DFT results

arsenopyrite iron arsenide sulfide, (100) surface, treated as non-magnetic
functional: r2SCAN+rVV10
surface energy: 1.44 J/m2

orthorhombic F4 Fe1 Mg1 (Cmmm), (100) surface, terminated by F over MgFeF2
functional: r2SCAN+U
surface energy: 0.68 J/m2